cesium copper ruthenium fluoride (CsCuRuF6) in C2/c
functional: r²SCAN
electron effective mass along the c axis: 9.4 mₑ

potassium cerium titanium sulfide (K4Ce3TiS8) in R-3m
functional: r2SCAN+rVV10
m_e* (∥ ab): 2.4 mₑ
electron effective mass along the c axis: 2.5 mₑ